Simulation summary

a GaN(11-20) [P6₃mc]/CaGeN₂(001) [I-42d] junction was studied in r²SCAN+rVV10, where its work of separation equals 3.18 J/m2, its smallest cross-interface atomic separation equals 1.89 Å and its interfacial dipole shift equals 1.98 eV.

Within r²SCAN+rVV10, a CdTe(100) [F-43m]/HgCdTe₂(001) [P-4m2] [zincblende (100)] junction is found to have a work of separation of 0.678 J/m2, a smallest cross-interface atomic separation of 2.82 Å and an interfacial dipole shift of 0.000555 eV.

a Ta₂O₅(100) [C2/c]/CaMg₂Bi₂(0001) [P-3m1] junction was studied in r²SCAN+rVV10, where its work of separation equals 0.78 J/m2 and its smallest cross-interface atomic separation equals 2.03 Å.

Pnma NiGe(001) on Pa-3 PdSb2(100) was studied in r²SCAN+rVV10, where its work of separation equals 1.55 J/m2, its smallest cross-interface atomic separation equals 2.50 Å and its contact potential difference Φ(film) − Φ(substrate) equals -0.04 eV.

Within r²SCAN+rVV10, a LaSe(100) [Fm-3m]/YSi₂(001) [I4₁/amd] junction is found to have a work of separation of 1.35 J/m2, a smallest cross-interface atomic separation of 2.86 Å and a contact potential difference Φ(film) − Φ(substrate) of -2.23 eV.

P-3m1 Sb2Te(0001) on P21/c SrNb2O6(011) was studied in r²SCAN+rVV10 (remark: this method failed a lab check: work of separation), where its work of separation equals 0.34 J/m2.

Within r²SCAN+rVV10, a SnS(100) [Pnma]/CaMg₂Bi₂(01-11) [P-3m1] junction, lattice match 2 is found to have a work of separation of 0.236 J/m2, a smallest cross-interface atomic separation of 3.42 Å and an interfacial dipole shift of 0.234 eV.

Within r²SCAN+rVV10, a CaF₂(111) [Fm-3m]/InVO₄(010) [Cmcm] junction is found to have a work of separation of 0.677 J/m2, a smallest cross-interface atomic separation of 2.07 Å and an interfacial dipole shift of -1.49 eV.

Within r²SCAN+rVV10, a NiSb(0001) [P6₃/mmc]/La₂O₃(0001) [P-3m1] junction (remark: this method failed a lab check: work of separation) is found to have a work of separation of 2.18 J/m2.

Within r²SCAN+rVV10, a ThOS(001) [P4/nmm]/Si(110) [Fd-3m] junction, lattice match 4 is found to have a work of separation of 1.03 J/m2 and a smallest cross-interface atomic separation of 2.26 Å.

Fm-3m ScS(100) on Cmce BaB2Se6(001) was studied in r²SCAN+rVV10 (remark: this method failed a lab check: work of separation), where its work of separation equals 0.786 J/m2.

a FeSn(0001) [P6/mmm]/CaI₂(0001) [P-3m1] junction was studied in r²SCAN+rVV10 (remark: this method failed a lab check: work of separation), where its work of separation equals 0.234 J/m2.

Within r²SCAN+rVV10, a Ta₂Ni(101) [I4/mcm]/Zr₅Te₄(110) [I4/m] junction is found to have a work of separation of 2.17 J/m2, a smallest cross-interface atomic separation of 2.60 Å and a contact potential difference Φ(film) − Φ(substrate) of 0.85 eV.

Within r²SCAN+rVV10, a SrTiO₃(110) [Pm-3m]/AgAlO₂(10-10) [P6₃/mmc] junction is found to have a work of separation of 0.85 J/m2, a smallest cross-interface atomic separation of 1.97 Å and an interfacial dipole shift of -1.30 eV.

a LaPd₃(100) [Pm-3m]/La(100) [Fm-3m] junction was studied in r²SCAN+rVV10, where its work of separation equals 3.41 J/m2, its smallest cross-interface atomic separation equals 2.70 Å and its contact potential difference Φ(film) − Φ(substrate) equals 1.90 eV.

Within r²SCAN+rVV10, Fm-3m SnF3(100) on Pn-3m Cu2O(110), fit 3 is found to have a work of separation of 0.265 J/m2, a smallest cross-interface atomic separation of 1.90 Å and an interfacial dipole shift of 0.511 eV.

a LuRh₂(110) [Fd-3m]/RbLuO₂(10-14) [R-3m] junction was studied in r²SCAN+rVV10 (remark: this method failed a lab check: work of separation), where its work of separation equals 1.68 J/m2.

Within r²SCAN+rVV10, P63/mmc AuSn(10-11) on C2/m HgCdO2(100) (remark: this method failed a lab check: work of separation) is found to have a work of separation of 0.935 J/m2.

Within r²SCAN+rVV10, a SrF₂(111) [Fm-3m]/CaIn₂P₂(0001) [P6₃/mmc] junction, lattice match 3 is found to have a work of separation of 0.442 J/m2, a smallest cross-interface atomic separation of 2.23 Å and an interfacial dipole shift of -1.28 eV.

Within r²SCAN+rVV10, a Pd₂B(101) [Pnnm]/NbGe₂(0001) [P6₂22] junction is found to have a work of separation of 2.69 J/m2, a smallest cross-interface atomic separation of 2.36 Å and a contact potential difference Φ(film) − Φ(substrate) of 0.723 eV.

Within r²SCAN+rVV10, a ThO₂(110) [Fm-3m]/CuInS₂(110) [I-42d] junction is found to have a work of separation of 1.28 J/m2, a smallest cross-interface atomic separation of 2.03 Å and an interfacial dipole shift of -2.80 eV.

Within r²SCAN+rVV10, a CuAu₃(111) [Pm-3m]/Co₂AlSi₂(01-11) [P-3m1] junction is found to have a work of separation of 2.48 J/m2, a smallest cross-interface atomic separation of 2.41 Å and a contact potential difference Φ(film) − Φ(substrate) of 0.45 eV.

a TiO₂(112) [I4₁/amd]/Sb₂Se₃(100) [Pnma] junction was studied in r²SCAN+rVV10, where its work of separation equals 0.23 J/m2, its smallest cross-interface atomic separation equals 2.57 Å and its interfacial dipole shift equals 0.55 eV.

double-layer NbOCl₂ was studied in r²SCAN+rVV10, where its work of separation equals 0.215 J/m2, its tangential stiffness equals 23.3 GPa/nm and its interlayer gap d_gap (nucleus to nucleus) equals 2.349 Å.